| compound | space group | case | theory | density of states within about 0.2 eV of the Fermi level [states/eV per atom] |
|---|---|---|---|---|
| Nb2TiMoC4 | I-4m2 | (100) surface, 6.6 Å film | r2SCAN+D3(BJ)-ATM | 0.493 |